At the PBEsol+DMFT at 600 K with a fixed double counting, paramagnetic level, MnSn2 (manganese distannide) (I4/mcm) shows a DMFT gap in the paramagnetic phase of 0.0 eV, a highest DMFT-calculated instantaneous local moment along the quantization axis of 3.22 μB and a largest long-lived local moment along one axis in paramagnetic DMFT of 2.90 μB.
At the r2SCAN level, the (100) surface plane of Sr2AgAl intermetallic (P21/m) (11.9 Å film) shows an electronic DOS in a window of about ±0.2 eV centered on the Fermi energy of 0.646 states/eV per atom.
According to r2SCAN, Mg2Pd4Pt3 intermetallic (C2/m) has a per-atom electron population of the occupied Pd(4d) states of 9.4, a centroid of the occupied Pd 4d PDOS (EF = 0) of -2.68 eV, a per-atom electron population of the occupied Pt(5d) states of 9.1 and a centroid of the occupied Pt 5d PDOS (EF = 0) of -2.93 eV.
According to r2SCAN, yttrium vanadium iridium silicide (Y2VIr4Si3) (P-4m2) has a magnitude of the V spin magnetic moment with spin-orbit coupling of 0.72 μB and a net spin magnetisation including spin-orbit coupling of 1.10 μB per formula unit.
At the MS-B86bl level, hafnium zirconium chromium nitride (Hf2ZrCr3N6) (P-62m) (remark: doubtful: the average over energy may be far from the value at the Fermi level itself, and can even change the other way) shows an electronic DOS in a window of about ±0.4 eV centered on the Fermi energy of 0.635 states/eV per atom.
At the r2SCAN+rVV10 level, C8H5Cl2NO (P21/c) shows an effective mass of electrons of 1.90 m0.
According to r2SCAN, Ti3TaC4 (Pm-3m) has a mean atomic volume of 10.4 Å³/atom.
According to r2SCAN, La3Ag intermetallic (P4/mmm) has a zz component of the Ag electric-field-gradient tensor in its principal axis system of -3.29 ×10²¹ V/m² and a quadrupole asymmetry parameter for silver of 0.00.
At the r2SCAN+rVV10 level, NH4AuI3 (P-1) shows a zz component of the N electric-field-gradient tensor in its principal axis system of 0.44 ×10²¹ V/m², a quadrupole asymmetry parameter for nitrogen of 0.49, an absolute value of the nuclear quadrupole coupling constant of nitrogen of 0.219 MHz and a highest NQR transition frequency for N of 0.191 MHz.
At the r2SCAN+rVV10 level, the NaHF2(11-20)/TiO2(100) (P42/mnm) interface shows a work of interfacial separation of 0.573 J/m^2, a shortest distance across the interface of 2.01 angstrom and an interface dipole (ID) of -2.16 eV.
At the r2SCAN level, Al2PSb (Pmc21) (at 6 GPa) shows a softest optical mode frequency at q = 0 (negative if unstable) of 50.14 1/cm, a lattice thermal conductivity at room temperature, averaged over x, y and z of 30.97 W/(m·K) and an average lattice thermal conductivity of the isotopically pure crystal at room temperature of 31.45 W/(m·K).
At the r2SCAN level, a dilute Te solute in vanadium boride (V2B3) (Cmcm) (remark: it replaces V) shows a dissolution energy at saturation of 7.22 eV and a ΔV of 10.4 Å³ per solute atom.
At the r2SCAN level, actinium hafnium nitride (AcHf2N3) (P-3m1) shows a magnetic moment of 0.00 μ_B/atom.
At the HSE06 with spin–orbit coupling level, holes in ZnAl2GeN4 (I-42m) shows a thermopower S with 1e+18 carriers/cm³ at 900 K of 838 uV/K, a thermopower S with 1e+19 carriers/cm³ at 900 K of 640 uV/K, a thermopower S with 1e+20 carriers/cm³ at 900 K of 442 uV/K and a thermopower S with 1e+21 carriers/cm³ at 900 K of 252 uV/K.
At the HSE06 with spin–orbit coupling level, electrons in TaTe4 (P4/mcc) shows a thermopower S with 1e+18 carriers/cm³ at 900 K of -11 uV/K, a thermopower S with 1e+19 carriers/cm³ at 900 K of -10 uV/K, a thermopower S with 1e+20 carriers/cm³ at 900 K of -10 uV/K and a thermopower S with 1e+21 carriers/cm³ at 900 K of -6 uV/K.
At the MS-B86bl level, YHBrI (P-3m1) shows a calculated direct band gap of 3.658 eV.
According to HSE06, the platinum-carbon pair (Pt_Si–C_i) in diamond cubic silicon (Fd-3m) (remark: Pt_Si–C_i(0) can rearrange into a lower defect; the host may rearrange around Pt_Si–C_i(0); Pt_Si–C_i can rearrange into a lower defect) has an E_bind for EF at midgap (positive means attraction) of 1.63 eV and an E_bind for neutral defects (positive means attraction) of 1.63 eV.
According to r2SCAN, Mn3Nb8O16 (Pmna) has an energetic preference for ferromagnetism over the lowest-lying alternative ordering of 7 meV per magnetic atom.
According to r2SCAN, scandium gallium aluminum nitride (Sc2Ga2AlN5) (R3m) has a total (electronic + ionic) dielectric constant of 40.8.
According to r2SCAN+rVV10, K3PmSb2Te6 (C2/m) has an electron effective mass me* along the b direction of 0.36 m0, an effective mass of electrons along the crystallographic a axis of 0.38 m0 and an out-of-plane (⊥ ab) electron effective mass m* of 3.8 m0.
According to r2SCAN, La7Zn3 intermetallic (C2/m) has a La 5d partial density of states at the Fermi level per eV per La atom of 1.04, a La 4f partial density of states at the Fermi level per eV per La atom of 0.12 and a Zn 3d partial density of states at the Fermi level per eV per Zn atom of 0.017.
At the r2SCAN level, Remeika phase La3Rh4Sn13 shows a La 5d partial density of states at the Fermi level per eV per La atom of 0.33, a La 4f partial density of states at the Fermi level per eV per La atom of 0.076, a Rh 4d partial density of states at the Fermi level per eV per Rh atom of 0.18, a Sn 5s partial density of states at the Fermi level per eV per Sn atom of 0.039 and a Sn 5p partial density of states at the Fermi level per eV per Sn atom of 0.24.
According to r2SCAN, rhombohedral neodymium oxyfluoride (R-3m) has a zz component of the O electric-field-gradient tensor in its principal axis system of -0.37 ×10²¹ V/m², a quadrupole asymmetry parameter for oxygen of 0.00, an absolute value of the nuclear quadrupole coupling constant of oxygen of 0.228 MHz, a highest NQR transition frequency for O of 0.068 MHz, a zz component of the F electric-field-gradient tensor in its principal axis system of 0.76 ×10²¹ V/m² and a quadrupole asymmetry parameter for fluorine of 0.00.
At the r2SCAN+rVV10 level, olivine-type Ca2SiSe4 (at 300 K) shows an a-axis lattice thermal conductivity of a single 100 nm grain of 1.1 W/(m·K), an intragrain lattice thermal conductivity along b for a grain size of 100 nm of 1.6 W/(m·K) and a c-axis lattice thermal conductivity of a single 100 nm grain of 2.3 W/(m·K).
At the r2SCAN level, ZnSe (zinc selenide) (R3m) shows a largest longitudinal component of the piezoelectric stress tensor in any direction of 0.04 C/m², a maximum longitudinal piezoelectric strain constant of 0.5 pC/N, a largest shear component of the piezoelectric strain tensor of 1.1 pC/N, an absolute value of the hydrostatic piezoelectric modulus dh of 0.4 pC/N, a maximum longitudinal piezoelectric voltage coefficient of 6.4 mV m/N and a max. thickness-mode k² of 0.0 %.
At the r2SCAN level, palladium bismuth telluride (Pd2BiTe) (Pbcm) shows a per-atom electron population of the occupied Te(5s) states of 1.8, a centroid of the occupied Te 5s PDOS (EF = 0) of -11.93 eV, a per-atom electron population of the occupied Te(5p) states of 4.1 and a centroid of the occupied Te 5p PDOS (EF = 0) of -3.86 eV.
According to r2SCAN+rVV10, lead cadmium tin chloride (PbCdSnCl6) (P42nm) has a mean atomic volume of 29.6 Å³/atom.
At the r2SCAN+D3(BJ) level, Ca2PdAu intermetallic (Immm) shows a mean atomic volume of 22.0 Å³/atom.
At the HSE06 level, the (111) surface plane of orthorhombic silver sulfate (terminated by Ag over O, from the bulk band edges) shows a surface electron affinity of 3.55 eV.
According to SevenNet-l3i5+D3(BJ) (machine-learned potential), magnesium tin telluride (Mg2SnTe4) (I-42m) (remark: doubtful: it relaxed to a cell whose proportions differ from the given one's by over 8%; without LO-TO splitting) has a top zone-centre optical mode of 247 1/cm.
According to HSE06 with r2SCAN's spin-orbit shift, a LaOI/GeI2 heterobilayer has a calculated Eg(bottom layer) of 2.66 eV and a calculated Eg(top layer) of 4.50 eV.
According to HSE06 with spin–orbit coupling, Ba2Ag2AsP (P-6m2) has a ratio of electrical conductivity to relaxation time at 600 K without doping of 0.0050 ×10¹⁸ per Ω m s and a ratio of electrical conductivity to relaxation time at 900 K without doping of 0.11 ×10¹⁸ per Ω m s.